First-principles data

Formula & Method & Remark & Work of separation [J/m2] \\
\hline
LuMg(111) (Pm-3m)/Ba5Nb4O15(0001) (P-3m1) interface & r²SCAN+rVV10 & this method failed a lab check: work of separation & 2.57 \\